Formula; Symmetry; System; Functional; Remark; Result; lab value
tetragonal TiFe4Si2; P4_2/mnm; -; r2SCAN meta-GGA; -; "lightness in the CIE L*a*b* color space 81; CIE a* 0.00; yellowness (b*) 3; C* 3"; -
amorphous Ta2O5; -; P on Ta's site, mean over sites; HSE06 hybrid DFT; "this method missed its lab check; a learned potential made the glass; only 3 of 6 sites gave a value"; "vertical (Franck–Condon) +1 → 0 transition level above the VBM 2.78 eV; vertical trap depth below the conduction band edge for q = +1 → 0 2.12 eV"; -
monoclinic ordered NaTa0.5Nb0.5N2; P2/m; -; r²SCAN shifted to the HSE06 gap; -; "static index of refraction (electronic only) 2.84; ε∞ 8.08; refractive index at 589 nm 3.28; zero-frequency electronic birefringence Δn(0) 0.689; birefringence Δn at 589 nm 1.043; direct optical absorption onset E_onset at 1 μm⁻¹ 2.18 eV"; -
alpha-rhombohedral boron; -; +1.6% uniaxial strain along [11-20]; TPSS; -; theoretical band gap Eg 1.56 eV; unstrained B (phase not stated): band gap 1.55 eV (298 K)
tetragonal ordered In0.125Ga0.75Al0.125; P4/mmm; -; r2SCAN meta-GGA; -; "imaginary part of the interband dielectric function at 0.5 eV 216; imaginary part of the interband dielectric function at 0.75 eV 136; imaginary part of the interband dielectric function at 1 eV 74; imaginary part of the interband dielectric function at 1.25 eV 59; imaginary part of the interband dielectric function at 1.5 eV 49; imaginary part of the interband dielectric function at 2 eV 18"; -
R3m MoS2(0001) on Fm-3m PbTe(100); -; -; r²SCAN+rVV10; -; "work of separation W_sep 0.356 J/m²; minimum atom–atom distance between film and substrate 3.53 Å; interfacial dipole shift 0.208 eV"; -
monoclinic Ba4Y2Cu6NiO15; Cm; -; r²SCAN+U; -; total magnetic moment per atom 0.01 μB per atom; -
orthorhombic Mg3Ag3Zn2(100) surface; Immm; 8.3 Å film; GGA-PBEsol; -; surface energy σ 1.11 J/m²; -
orthorhombic Rh2Be7; Cmcm; -; r2SCAN meta-GGA; -; average volume per atom 8.9 Å³/atom; -
monoclinic Y2RhGa3(20-1) surface; Cm; Y-terminated, with Ga beneath; r2SCAN meta-GGA; -; "average surface formation energy 1.01 J/m²; directionally averaged mean tensile surface stress f 1.1 N/m"; -
largely disordered LuNb–a-Al2O3 interface, with 4.5 interfacial O atoms per nm²; -; -; r²SCAN with HSE06 band edges; "a learned potential made the glass; doubtful"; p-type SBH 5.22 eV; -
rhombohedral KHSe; R3m; -; GGA-PBEsol; -; "ρ 2.681 g cm⁻³; mean distance to the closest neighbouring atom 1.973 Å; unit-cell edge length a 5.093 Å; unit cell dimension c 9.850 Å; average distance from the K site to its 3 nearest neighbors 2.946 Å"; -
BeTe(110)/HfSn interface; -; -; r2SCAN meta-GGA; -; interfacial energy γ 0.22 J/m²; -
monoclinic AgZn2Te3; Cc; -; r²SCAN+rVV10; -; "single-crystal elastic constant C11 72.4 GPa; single-crystal elastic constant C12 44.3 GPa; single-crystal elastic constant C13 38.3 GPa; single-crystal elastic constant C22 74.1 GPa; single-crystal elastic constant C23 36.4 GPa; single-crystal elastic constant C33 73.6 GPa"; -
tetragonal RbLiTeO4; I-4; -; AM05; -; "orientationally averaged electronic relative permittivity εr,∞ 2.592; mean long-wavelength refractive index 1.610; optical birefringence (extraordinary minus ordinary) 0.023"; -
monoclinic ordered Bi2Se2Te0.5S0.5; C2/m; -; r²SCAN+rVV10; -; effective mass of electrons 0.16 m_e; -
orthorhombic vanadium disulfide; Fmm2; -; r²SCAN+SOC; -; "m_orb(V) for M ∥ a -0.004 μ_B; orbital contribution to the V magnetic moment with spins oriented along the c axis -0.004 μ_B"; -
Bi6WO12; R-3; interstitial Bi; r²SCAN+rVV10 with HSE06 band edges; -; "(3+/+) CTL above the VBM 1.94 eV; (3+/+) CTL below the CBM 1.38 eV; (+/-) CTL above the VBM 2.29 eV; (+/-) CTL below the CBM 1.03 eV"; -
Mn5Co6Si; Immm; -; r2SCAN meta-GGA; -; "logarithmic volume derivative of the magnetic moment 0.25; bulk modulus (K) 214 GPa"; -
Ba2Pd6ZnAs; C2/m; -; r2SCAN meta-GGA; -; "single-crystal elastic constant C11 118 GPa; single-crystal elastic constant C12 62.1 GPa; single-crystal elastic constant C13 60.3 GPa; single-crystal elastic constant C22 107 GPa; single-crystal elastic constant C23 61.1 GPa; single-crystal elastic constant C33 107 GPa"; -
hexagonal zirconium monoxide; P-62m; at 10 GPa; r2SCAN meta-GGA; -; electronic density of states near the Fermi level (within about 0.2 eV) 0.026 states/eV per atom; -
Ga2Te3; Cc; F on Te's site, site 4a at 0.13 0.42 0.36, in the growth that favours it most; r²SCAN+rVV10 with HSE06 band edges; -; "formation energy in the +1 charge state with the Fermi level at the valence band maximum 0.84 eV; formation energy in the 0 charge state with the Fermi level at the valence band maximum 1.52 eV; formation energy in the -1 charge state with the Fermi level at the valence band maximum 1.99 eV"; -
cubic K2ZnNiF6; Fm-3m; -; r²SCAN+U; -; "distance to the convex hull 3 meV/atom; ρ 4.02 g cm⁻³"; -
orthorhombic Sn2GePb5; Cmm2; -; r2SCAN meta-GGA; -; "ρ 7.417 g cm⁻³; mean distance to the closest neighbouring atom 2.818 Å; unit-cell edge length a 9.415 Å; b 9.505 Å; unit cell dimension c 6.735 Å; average distance from the Pb site to its 4 nearest neighbors 2.946 Å"; -
tetragonal TlCu4Se3; P4/mmm; -; r2SCAN meta-GGA; -; total magnetic moment per atom 0.00 μB per atom; -
AlV3O9; C2/c; -; r²SCAN shifted to the HSE06 gap; -; "direct optical absorption onset E_onset at 1 μm⁻¹ 4.00 eV; theoretical absorption edge offset above Eg 0.10 eV; direct optical absorption onset E_onset at 10 μm⁻¹ 4.19 eV; α_direct at λ = 589 nm 0.00 per μm; limiting efficiency of a 0.5-micrometre-thick solar cell based on the direct absorption spectrum 0.0 %"; -
tetragonal V5ZnAl4; P4/mmm; -; r2SCAN meta-GGA; -; "ħω_p 2.69 eV; root mean square (RMS) electron velocity on the Fermi surface 2.28 ×10⁵ m/s; electrical resistivity times electron MFP 19.4 ×10⁻¹⁶ Ω m²; minimum plasma energy ħω_p 2.66 eV; largest intraband plasma frequency 2.76 eV; ρ0λ along the best axis 19.2 ×10⁻¹⁶ Ω m²"; -
rhombohedral BiIn4SnS8; R3m; -; r²SCAN+rVV10; -; E_form -0.57 eV atom⁻¹; -
LaCo2P2; P4/nmm; -; r2SCAN meta-GGA; -; mean imaginary dielectric constant ε₂ due to interband transitions at wavelengths of 800 to 2500 nm 25; -
tetragonal AgIn2PSe2; I-4m2; Se-on-P antisite; r²SCAN+rVV10 with HSE06 band edges; -; "(+/0) CTL above the VBM 0.85 eV; (+/0) CTL below the CBM 0.01 eV"; -
triclinic Na2AuTeI6; P1; -; r²SCAN+rVV10; -; E_form -0.56 eV atom⁻¹; -
tetragonal strontium diazenide; P4_2/mnm; -; r2SCAN meta-GGA; -; "distance to the convex hull 60 meV/atom; cohesive energy 4.39 eV atom⁻¹; ρ 3.83 g cm⁻³"; -